A Ge atom occupying a Sn lattice site in Ta2FePtSn2 in I-42d, tetragonal (in the growth that favours it most) was studied in r2SCAN with HSE06 band edges, where its formation energy with the Fermi level at midgap equals 0.64 eV. Within r2SCAN, Sr3Ni6As4P2 in Immm, orthorhombic is found to have a nearest-neighbour bond length d(Ni–P) of 2.18 Å, a nearest-neighbour bond length d(Ni–As) of 2.33 Å, a nearest-neighbour bond length d(Sr–Ni) of 3.20 Å and a nearest-neighbour bond length d(Sr–As) of 3.21 Å.